DFT results

cotunnite-type SnCl2 (Pnma) / rev-vdW-DF2 / conventional cell volume (Z = 4) 310.6 Å³ / volume per atom 25.88 Å³
AgCo3 (#221) / EAM (force field) / conventional cell volume (Z = 1) 51.56 Å³
K2FeIO6 (R-3m) / r2SCAN+U / conventional cell volume (hexagonal axes, 60 atoms) 801.6 Å³
Ca4ClHN2 (#166) / PET-OMAD-S (machine-learned potential) / conventional cell volume (hexagonal axes, 24 atoms) 406.7 Å³ / volume per atom 16.95 Å³